Computed values

Formula & Space group & Functional & Result \\
\hline
monoclinic NbMn2Pd8 & C2/m, #12 & DFT-r2SCAN & unit cell volume (Z = 2) 331.1 Å³; volume per atom 15.05 Å³ \\
orthorhombic Ru3O4 & Pmn21, #31 & DFT-r2SCAN & cell volume (70 atoms) 767.9 Å³; volume per atom 10.97 Å³ \\
monoclinic RbCd(SCN)3 & P21/c, #14 & DFT-r2SCAN & conventional cell volume 972.4 Å³; number of formula units Z 4; volume per atom 22.10 Å³ \\
orthorhombic FePdCu & Imm2, #44 & DFT-r2SCAN & volume of the unit cell 77.82 Å³; number of atoms in the cell 6 \\
tetragonal Ti4MnFe2Pd & P4/mmm, #123 & DFT-PBEsol & volume of the unit cell 105.4 Å³; number of atoms in the cell 8 \\
Al4PN2Sb & P-4m2 & PBEsol+D3(BJ) & volume of the unit cell 125.7 Å³; number of atoms in the cell 8; volume per atom 15.71 Å³ \\
cubic MgRu2 & Fd-3m, #227 & SevenNet-0 (machine-learned potential) & cell volume V (24 atoms) 387.2 Å³ \\
monoclinic Hg4SSeTe2 & Pm, #6 & Stillinger-Weber (force field) & cell volume 239.4 Å³; number of formula units Z 1 \\